Computed values

* rhombohedral BaTiO3: r2SCAN unit cell volume (hexagonal axes) 195.6 Å³, number of formula units Z 3
* orthorhombic CsAlCl4 in Pnma: PBEsol volume of the conventional unit cell (Z = 4) 769.5 Å³
* orthorhombic CaIrO3F in Pca21: r2SCAN unit cell volume (72 atoms) 882.7 Å³
* monoclinic GaBr3 in P21/c: optB86b-vdW unit cell volume 510.2 Å³, number of formula units Z 4
* AlSb in F-43m: PBEsol unit cell volume (Z = 4) 233.2 Å³, volume per atom 29.15 Å³
* hexagonal Ce3Ga3Ge2O10S3 in P-62c: PBE0 volume of the conventional unit cell (42 atoms) 658.1 Å³
* orthorhombic ZrIBr in Pnma: r2SCAN+rVV10 volume of the conventional unit cell 346.9 Å³, number of atoms in the cell 12, volume per atom 28.91 Å³
* monoclinic Na4LiSbO5 in Cm: r2SCAN volume of the conventional unit cell (22 atoms) 276.2 Å³
* beta-MnO2 in P42/mnm: PBEsol (remark: not the ground state) unit cell volume (Z = 2) 55.08 Å³
* chalcopyrite MgGeAs2: PBEsol unit cell volume 394.4 Å³, number of atoms in the cell 16
* trigonal CaAg2S2 in P-3m1: r2SCAN conventional cell volume (5 atoms) 103.6 Å³
* BaCu2(PO4)2·H2O in P212121: r2SCAN unit cell volume (64 atoms) 736.0 Å³
* trigonal MgCdZnO3 in P3m1: PBEsol unit cell volume 79.38 Å³, number of atoms in the cell 6
* Fr2RbNbTe4 in I-42m: PBEsol unit-cell volume (Z = 2) 735.8 Å³
* Sc3Ir3Rh3Al2Ga in Imm2: PBEsol cell volume (24 atoms) 351.6 Å³, volume per atom 14.65 Å³
* monoclinic ordered In0.875Ga0.125S in Cm: PET-OMat-S+D3(BJ) (machine-learned potential) volume of the unit cell (32 atoms) 812.5 Å³
* monoclinic YCu2ScTe2Se2 in P21/m: HSE06 unit cell volume (16 atoms) 393.6 Å³
* monoclinic PbCdTe2 in Cm: r2SCAN+rVV10 volume of the unit cell (Z = 2) 274.2 Å³
* monoclinic MgZnSiO4 in C2/m: r2SCAN conventional cell volume 293.6 Å³, number of atoms in the cell 28
* tetragonal Cs4ZrSe4 in I-42m: PBE cell volume 1122 Å³, number of atoms in the cell 18
* In2AlP2As in I-4m2: PBEsol cell volume (Z = 2) 293.2 Å³
* monoclinic Pb3Si2Ge in Cm: r2SCAN conventional cell volume 363.2 Å³, number of formula units Z 2, volume per atom 30.27 Å³
* tetragonal FeNbO4 in I41md: r2SCAN+U unit-cell volume (24 atoms) 267.8 Å³
* tetragonal AgZr2 in I4/mmm: PET-OMAD-S (machine-learned potential) unit cell volume (Z = 2) 123.3 Å³